Computed values

Task: estimate the DFT (PBE) result for tantalum molybdenum carbide (TaMoC₂) (space group P6₃/mmc).
Answer: unit cell volume (Z = 2) 88.40 Å³ and volume per atom 11.05 Å³